DFT results

Mg4PdAg2Au (R-3m) by r²SCAN => 450 nm reflectance 76 %, 550 nm reflectance 70 %, 633 nm reflectance 72 %, 650 nm reflectance 73 %
HfTiSn (P-62m) by r²SCAN => real dielectric function ε_1(633 nm) -4.5, imaginary relative permittivity (2nk) at 633 nm 15
PmTlGeS4 (P2_1/m) by r2SCAN+rVV10 => average volume of thallium atoms by Bader partitioning 30.0 Å^3, average volume of promethium atoms by Bader partitioning 18.5 Å^3, average volume of germanium atoms by Bader partitioning 11.9 Å^3, average volume of sulfur atoms by Bader partitioning 28.9 Å^3
MoNbCa2O6 (P2_1/c) by r2SCAN+U => elastic tensor component C11 265 GPa, elastic tensor component C12 149 GPa, elastic tensor component C13 91.9 GPa, elastic tensor component C22 299 GPa, elastic tensor component C23 93.8 GPa, elastic tensor component C33 322 GPa
CsCmSe2 (R-3m) by r2SCAN+rVV10 => electron effective mass for density of states calculations 0.87 m₀, effective conduction band density of states (300 K) 2e+19 cm^-3, energy offset of the next same-spin conduction band 0.32 eV, hole eff. mass 0.84 m₀, hole DOS mass m_dh 1.4 m₀, N_v at 300 K 4e+19 cm^-3
Ru5Ag4 (I4/mmm) by PET-OMat-S (machine-learned potential) => average volume per atom 15.5 Å³/atom
Sr3Mn2FeO9 (P-3m1), at 600 K by r2SCAN+U => frequency ω at which the normalized cumulative κ_L reaches 50% 90 1/cm, frequency ω at which the normalized cumulative κ_L reaches 90% 326 1/cm
Rb2S5(110) (P2_12_12_1) by r2SCAN+rVV10 => surface energy 0.26 J/m²
Ge, substitutional Ga next to substitutional N by HSE (remark: shallow levels aren't counted) => highest thermodynamically stable charge state 0 e, lowest stable charge state q_min -2 e
ordered Hg0.25Zn0.75 (Pm-3m) by r²SCAN => RMS Fermi velocity v_F,rms 15.98 10⁵ m/s, plasma frequency along the a axis 11.08 eV, Drude plasma frequency for E ∥ b 11.08 eV, plasma frequency along the c axis 11.08 eV
SnCdAs2 (P-4m2) by r2SCAN+rVV10 => average volume per atom 27.9 Å³/atom
C5H7ClN2O3S (P21/c) by r2SCAN+rVV10 shifted to the HSE06 gap => long-wavelength refractive index 1.70, high-frequency relative permittivity 2.90, n(589 nm) 1.73, long-wavelength refractive-index anisotropy 0.218, birefringence at 589 nm 0.243, Abbe value 31